DFT results

At the DFT (PBEsol) level, triclinic Ni$_3$MnBa$_4$As$_4$N$_2$ [P1] (remark: another spin order may be lower) shows a total magnetic moment of 0.62 μB per formula unit.
At the DFT (PBE) level, cubic manganese nickel nitride [Pm$\bar{3}$m] (remark: other calculations of this phase find no net moment) shows a total magnetic moment of 8.98 μB per formula unit.
According to DFT (PBEsol), tetragonal Pt$_8$IrCo [P4/m] (remark: another spin order may be lower) has a total magnetic moment of 3.67 μB per formula unit.
According to DFT (r2SCAN), orthorhombic Ba$_2$Tl$_2$O$_5$ [Ima2] has a total magnetic moment of 0.00 μB per formula unit.
At the DFT (r2SCAN) level, orthorhombic AlGaI$_4$ [P2$_1$2$_1$2$_1$] shows a total magnetic moment of 0.00 μB per formula unit.
At the hybrid DFT (HSE06) level, orthorhombic Zn$_3$LiSbSe$_2$ [Imm2] shows a total magnetic moment of 0.00 μB per formula unit.
According to DFT (r2SCAN), rhombohedral Zr$_6$Cu$_4$N$_6$Se$_5$ [R$\bar{3}$m] has a total magnetic moment of 0.00 μB per formula unit.
At the DFT (r2SCAN) level, orthorhombic Al$_3$Co$_8$B$_6$ [Cmmm] shows a total magnetic moment of 0.00 μB per formula unit.
According to DFT (r2SCAN), trigonal AlZnY [P$\bar{3}$m1] has a total magnetic moment of 0.00 μB per formula unit.
According to DFT (r2SCAN), perovskite sodium antimonate [Pnma] has a total magnetic moment of 0.00 μB per formula unit.
According to r²SCAN+rVV10, monoclinic Hf$_8$Be$_8$CsTe$_8$ [P2/m] has a total magnetic moment of 0.00 μB per formula unit.
At the SOGGA11 level, Hf3VS2Se6 [P3m1] (remark: another spin order may be lower) shows a total magnetic moment of 1.04 μB per formula unit.
According to optB86b-vdW, rhombohedral MoV$_2$NbSe$_6$ [R3] (remark: another spin order may be lower) has a total magnetic moment of 1.27 μB per formula unit.
At the DFT (PBE) level, orthorhombic PbMn$_2$Sr$_2$ [Pbam] shows a total magnetic moment of 0.00 μB per formula unit.
According to r²SCAN+SOC, FePt3 [I4/mmm] has a total magnetic moment of 4.11 μB per formula unit.
At the DFT (PBEsol) level, CrAl [Pm-3m] (remark: not the ground state) shows a total magnetic moment of 2.63 μB per formula unit.